Simulation summary

When GaAl(PO4)2 (space group C2, #5) is calculated with r²SCAN, the unit cell volume is 342.5 Å³ and the number of atoms in the cell is 24.
When Ta3CuZn2 (space group P4/mmm) is calculated with PET-OMat-S (machine-learned potential), the unit cell volume (Z = 1) is 94.55 Å³.
When Pb4SeSTe2 (space group I-4, #82) is calculated with r²SCAN, the cell volume V is 683.1 Å³ and the number of atoms in the cell is 16.
We ran r2SCANh on AgCdHgBSe4 (space group I-4, #82) and found that its unit-cell volume is 381.6 Å³ and its number of atoms in the cell is 16.
We ran LDA on V2GaGe (space group P63/mmc, #194) and found that its unit cell volume is 118.9 Å³ and its number of atoms in the cell is 8.
We ran r²SCAN on TlReF6 (space group C2/m) and found that its conventional cell volume is 265.0 Å³ and its number of atoms in the cell is 16.
We ran r²SCAN on Mg2ScAg (space group P4mm) and found that its unit-cell volume (4 atoms) is 83.35 Å³ and its volume per atom is 20.84 Å³.
We ran PBE+U on Eu2Cd2As3 (space group C2/m) and found that its conventional cell volume (Z = 4) is 740.0 Å³ and its volume per atom is 26.43 Å³.
When FeCo2Pb (space group Fm-3m, #225) is calculated with HSE06, the cell volume V is 230.6 Å³ and the number of formula units Z is 4.
When Hf4FeNi (space group P4/mmm) is calculated with PBEsol, the unit cell volume (6 atoms) is 102.7 Å³.
We ran PET-OMAD-S (machine-learned potential) on Nb6AsP5 (space group Imm2, #44) and found that its cell volume is 380.2 Å³ and its number of formula units Z is 2.
When hexagonal dicobalt germanide (space group P63/mmc, #194) is calculated with PBE, the cell volume V is 69.37 Å³, the number of formula units Z is 2 and the volume per atom is 11.56 Å³.
We ran r2SCAN-L on CaAgO2 (space group P4/mmm, #123) and found that its unit cell volume (4 atoms) is 52.32 Å³ and its volume per atom is 13.08 Å³.
We ran PET-OMat-S (machine-learned potential) on Pd5Ni4 (space group Immm) and found that its unit-cell volume (Z = 2) is 241.9 Å³.
When NaLi2BiBr6 (space group R-3, #148) is calculated with r²SCAN, the unit cell volume (hexagonal axes, 30 atoms) is 878.2 Å³.
When Ba2MgAl2As4 (space group C2/m, #12) is calculated with r2SCAN+D3(BJ)-ATM, the unit-cell volume is 455.9 Å³, the number of atoms in the cell is 18 and the volume per atom is 25.33 Å³.